Hf2Re3Al(0001) (space group P63/mmc, No. 194); r²SCAN (remark: on (0001), with the saddle 0.90 eV below the gas); ΔE‡_diss from H2O(g) (r²SCAN): 0.00 eV